Simulation summary

When Ca2AsI (space group R-3m) is calculated with r2SCAN+rVV10, the one-dimensional r.m.s. amplitude of vibration of calcium atoms at 0 K is 0.054 angstrom, the one-dimensional r.m.s. amplitude of vibration of arsenic atoms at 0 K is 0.044 angstrom and the one-dimensional r.m.s. amplitude of vibration of iodine atoms at 0 K is 0.046 angstrom.